We ran r²SCAN+rVV10 on GaNaP2Se6 (space group P-31c, no. 163) and found that its avg. Bader vol. (Na) is 9.0 Å³, its avg. Bader vol. (Ga) is 12.9 Å³, its avg. Bader vol. (P) is 15.4 Å³ and its avg. Bader vol. (Se) is 31.8 Å³.
We ran r²SCAN+rVV10 on TiLaCsS4 (space group P2_1/m, no. 11) and found that its n(S 3p) per atom summed over filled states is 4.7 and its mean energy of the filled sulfur 3p states measured from the valence band edge is -1.50 eV.